DFT results

TcBaO₄ (I4₁/a) / r2SCAN / magnetic moment: 0.00 μB per formula unit
SrLa8Zr7N16 (P-1) / r2SCAN / magnetic moment per formula unit: 0.00 μB
Al₂NiMn (P4/mmm) / SCAN / net moment: 2.86 μB per formula unit
Rb2KPuF6 (P21/c) / r2SCAN / total spin moment per formula unit: 5.0 μB
MnHg₁₅Cu₃₂O₆₄ (I4̄) / r2SCAN+U (remark: the magnetic order is undecided) / total spin moment per formula unit: 5.00 μB
MgGeTeO₆ (P321) / r2SCAN+U+rVV10 / magnetic moment: 0.00 μB per formula unit
MoLuO₄ (C2/c) / mTASK (remark: other calculations of this phase find no net moment) / total spin moment: 1.00 μB per formula unit
CoCu₂GdBa₂O₇ (Pmmm) / r2SCAN+U / net moment: 0.00 μB/formula unit
PdMnCs₂Cl₆ (P4/mmm) / r2SCAN+U+rVV10 / net magnetic moment: 0.00 μB per formula unit
Ni₂MgLa₂ (P4/mbm) / r2SCAN / total spin moment per formula unit: 0.00 μB
Zr₃SiO (Cmcm) / r2SCAN+rVV10 / net moment: 0.00 μB per formula unit
AlMnIrFe (F4̄3m) / LDA (remark: other calculations of this phase find no net moment) / net magnetic moment: 2.73 μB per formula unit
Nd₃KTe₄ (R3̄m) / r2SCAN+rVV10 (remark: 4f moments left out) / net magnetic moment per formula unit: 0.00 μB
Tc₂KRb₃O₈ (P3̄m1) / r2SCAN / net magnetic moment: 2.00 μB per formula unit
LuLaTe₄ (P4mm) / r2SCAN+rVV10 / net moment: 0.00 μB per formula unit
ZnSb2O6 (P42/mnm) / r2SCAN / magnetic moment: 0.00 μB/formula unit